Simulation summary

rock-salt titanium mononitride (TiN) (Fm-3m)
functional: PBEsol+DMFT
coefficient of the T-linear term in the electronic heat capacity: 2.350 mJ/(mol K²)
lab value: Sommerfeld coefficient 2.5 mJ/(mol K²) (low-temperature specific heat)